First-principles data

[r2SCAN+rVV10] Cs2AgI3 [Pnma]: enthalpy of formation = -1.3 eV atom⁻¹
[r²SCAN] DyCu₂Al [P6₃/mmc]: enthalpy of formation = -0.4 eV atom⁻¹
[r²SCAN] MgPtAu₂ [P4/mmm]: enthalpy of formation = -0.5 eV atom⁻¹
[r²SCAN] ScGaSi [C2/m]: enthalpy of formation = -0.6 eV atom⁻¹
[r²SCAN] Rb₆RhF₁₂ [P-1]: enthalpy of formation = -2.4 eV atom⁻¹
[PBEsol+D3(BJ)] SrAu3Pb [P4/nmm] (remark: doubtful: it includes the strain energy of another functional's geometry): enthalpy of formation = -0.3 eV atom⁻¹
[r²SCAN] YNiSi [P4/nmm]: enthalpy of formation = -0.8 eV atom⁻¹
[LAK] Mn2NiGa3 [P4/mmm] (remark: doubtful: it includes the strain energy of another functional's geometry): enthalpy of formation = -0.1 eV atom⁻¹
[r2SCAN+rVV10] KNbOBr₄ [C2]: enthalpy of formation = -1.7 eV atom⁻¹
[GGA-PBEsol] Pt₅Cu [P4/mmm]: enthalpy of formation = 0.0 eV atom⁻¹
[r2SCAN+rVV10] YSnBi2 [P4/mmm]: enthalpy of formation = -0.4 eV atom⁻¹
[r²SCAN] Rh2InSi2 [I4/mmm]: enthalpy of formation = -0.6 eV atom⁻¹